First-principles data

formula & space group & functional & result \\
\hline
AlCuSTe & Cc & r2SCAN meta-GGA & cell volume (Z = 4) 359.1 Å³; volume per atom 22.44 Å³ \\
Se$_{4}$Zr$_{5}$ & I4/m & DFT (PBEsol) & cell volume 385.7 Å³; number of atoms in the cell 18 \\